When magnesium titanate in #148 (R$\bar{3}$ site ordering, fraction of unlike pairs = 62%) is calculated with SCAN+rVV10 (remark: doubtful: it includes the strain energy of another functional's geometry), the energy relative to the R$\bar{3}$ ordering with 25% unlike pairs is 89.26 meV/atom.
We ran PBEsol on MgGeO3 in R3 (R3 order with 62% unlike pairs) and found that its energy relative to the R$\bar{3}$ ordering with 25% unlike pairs is 110.6 meV/atom.